monoclinic CrPb in P21, #4; DFT-PBEsol; volume of the unit cell 163.2 Å³; number of formula units Z 4; volume per atom 20.40 Å³